Task: estimate the TPSS result for GaAlNP (R3m).
Answer: conventional cell volume (hexagonal axes) 189.0 Å³ and number of atoms in the cell 12

Q: What does PET-OMat-S (machine-learned potential) give for VCrNi10 (C2/m)?
A: The unit cell volume is 262.5 Å³, the number of atoms in the cell is 24 and the volume per atom is 10.94 Å³.

Q: What does DFT-r2SCAN give for Cu$_{11}$Sb$_{3}$ (Amm2)?
A: The conventional cell volume (28 atoms) is 391.4 Å³.

Q: What does DFT-PBEsol give for Zr2Ge (I4/mcm)?
A: The volume of the unit cell is 233.2 Å³, the number of formula units Z is 4 and the volume per atom is 19.43 Å³.

Task: estimate the r2SCANh result for rubidium tetrachloroaurate (RbAuCl$_{4}$) (C2/c).
Answer: cell volume (24 atoms) 715.9 Å³ and volume per atom 29.83 Å³

Q: What does SevenNet-0 (machine-learned potential) give for TiNbCu$_{2}$ (P4mm)?
A: The cell volume is 58.81 Å³ and the number of atoms in the cell is 4.

Task: estimate the DFT-r2SCAN result for La$_{2}$GeSi$_{3}$ (Imm2).
Answer: volume of the unit cell 268.6 Å³ and number of formula units Z 2

Task: estimate the DFT-HSE06 result for Mg3WN4 (Pmn21).
Answer: volume of the conventional unit cell (Z = 6) 617.8 Å³

Task: estimate the PET-MAD-S 1.6 (machine-learned potential) result for chalcopyrite silver gallium selenide.
Answer: unit cell volume (16 atoms) 397.9 Å³ and volume per atom 24.87 Å³

Task: estimate the DFT-PBEsol result for Sr$_{2}$CuZn (R3m).
Answer: unit-cell volume (hexagonal axes) 376.4 Å³ and number of atoms in the cell 12

Q: What does DFT-r2SCAN give for LaScRh$_{2}$Te$_{2}$ (P-4m2)?
A: The cell volume V is 139.4 Å³ and the number of formula units Z is 1.

Q: What does PBE+D3(BJ) give for W$_{2}$S$_{3}$Se (P3m1)?
A: The volume of the conventional unit cell is 107.9 Å³ and the number of formula units Z is 1.

Q: What does PET-OMat-S (machine-learned potential) give for Pb2SeS (P4/mmm)?
A: The unit cell volume (4 atoms) is 114.4 Å³.

Q: What does r2SCAN+rVV10 give for Zn$_{3}$O$_{2}$(CO$_{3}$) (P2$_{1}$)?
A: The unit cell volume (Z = 4) is 369.0 Å³ and the volume per atom is 10.25 Å³.

Q: What does DFT-PBEsol give for Ca$_{2}$Pd$_{2}$Zn (Immm)?
A: The volume of the conventional unit cell (Z = 2) is 206.9 Å³.

Q: What does DFT-r2SCAN give for Sn$_{3}$C$_{5}$ (P-43m)?
A: The conventional cell volume (8 atoms) is 103.8 Å³.